Calculated properties

With SevenNet-l3i5 (machine-learned potential), we obtain for GeTl2Se2O8 (R-3m) a volume of the unit cell (hexagonal axes, 39 atoms) of 675.6 Å³ and a volume per atom of 17.32 Å³.

Calculations on Hf4GaGe (I422) with r²SCAN yield a cell volume (Z = 2) of 232.7 Å³.

Calculations on Sr2HfNbO6 (P4/m) with MACE-MPA-0 (machine-learned potential) yield a unit cell volume of 137.7 Å³, a number of atoms in the cell of 10 and a volume per atom of 13.77 Å³.

Calculations on RbPt2Se3 (R-3m) with r²SCAN yield a unit-cell volume (hexagonal axes) of 977.2 Å³, a number of formula units Z of 6 and a volume per atom of 27.15 Å³.

With r2SCAN+rVV10, we obtain for LiScSn2O6 (R3) a cell volume V (hexagonal axes) of 340.9 Å³, a number of formula units Z of 3 and a volume per atom of 11.36 Å³.

With PBE, we obtain for Sr2AgGaO4 (P4/mmm) a unit cell volume (8 atoms) of 126.0 Å³ and a volume per atom of 15.75 Å³.

Calculations on NaBi4ReO10 (P-1) with HSE06 yield a cell volume V (16 atoms) of 228.8 Å³.

Calculations on CaCoC (P42/mmc) with r²SCAN yield a unit cell volume (Z = 2) of 97.80 Å³.

Calculations on MgTe (Fm-3m) with TM yield a unit cell volume of 204.7 Å³ and a number of atoms in the cell of 8.

Calculations on LiMgVO4 (Cmcm) with PBE0 yield a cell volume (Z = 4) of 299.6 Å³.

With LDA, we obtain for L21 MnNi2Si a unit cell volume (16 atoms) of 172.0 Å³.

With LDA, we obtain for strontium aluminum niobate (Sr2AlNbO6) (I4/m) a unit cell volume of 227.9 Å³ and a number of atoms in the cell of 20.

With r²SCAN, we obtain for RuZn6 (Fm-3m) a unit cell volume of 417.5 Å³ and a number of atoms in the cell of 28.

With r²SCAN, we obtain for LaNi2TaO6 (R3) a unit cell volume (hexagonal axes, Z = 3) of 352.1 Å³.

With PBEsol, we obtain for Cr3Si-type Nb3Pt a volume of the conventional unit cell (8 atoms) of 134.7 Å³.

Calculations on SnSi2Ge2O9 (C2) with HSE06 yield a unit-cell volume (28 atoms) of 337.1 Å³.

Calculations on Y3LuB4 (Cm) with PBEsol yield a volume of the conventional unit cell of 277.6 Å³ and a number of formula units Z of 2.

With r²SCAN, we obtain for Li5Nd9Ti16O48 (Pm) a unit-cell volume of 905.6 Å³, a number of formula units Z of 1 and a volume per atom of 11.61 Å³.

With HSE06, we obtain for Cs2NaGaI4 (P2/m) a unit-cell volume (8 atoms) of 370.8 Å³ and a volume per atom of 46.35 Å³.

Calculations on gahnite (zinc aluminate) with MACE-MPA-0 (machine-learned potential) yield a unit cell volume of 547.0 Å³, a number of atoms in the cell of 56 and a volume per atom of 9.768 Å³.

With r²SCAN, we obtain for MgTaN2 (R-3m) a conventional cell volume (hexagonal axes, 12 atoms) of 124.1 Å³.

With MACE-MPA-0 (machine-learned potential), we obtain for Mg3Al (Fm-3m) a unit cell volume (Z = 4) of 336.1 Å³.

With SCAN, we obtain for B2 RuZr (Pm-3m) a cell volume V of 34.37 Å³ and a number of atoms in the cell of 2.

With TM, we obtain for Mo6AlSi (Pm-3) a unit-cell volume of 118.5 Å³, a number of atoms in the cell of 8 and a volume per atom of 14.81 Å³.